DFT results

Ti3Mn2Cd (P4/mmm) by DFT-r2SCAN → unit-cell volume (6 atoms) 89.94 Å³
tetragonal BaTiO3 by DFT-r2SCAN → unit-cell volume 64.90 Å³, number of atoms in the cell 5
MoNb3C2N2 (P4/mmm, No. 123) by PET-OMat-S (machine-learned potential) → unit-cell volume 87.96 Å³, number of atoms in the cell 8
InAlO3 (P63/mmc, No. 194) by PBE+D3(BJ) → unit-cell volume (10 atoms) 110.6 Å³
Co2NiPtGe2Si2 (Pmm2) by DFT-PBEsol → unit-cell volume 101.1 Å³, number of atoms in the cell 8, volume per atom 12.63 Å³
Rb2BaSn2Te4 (C2/m, No. 12) by r2SCAN+SOC → unit-cell volume (18 atoms) 731.2 Å³
filled β-cristobalite-type CsTaN2 (Fd-3m, No. 227) by DFT-PBEsol → unit-cell volume (Z = 8) 697.5 Å³
Pb2CdSn2S5 (R-3m) by DFT-HSE06 → unit-cell volume (hexagonal axes, Z = 3) 732.9 Å³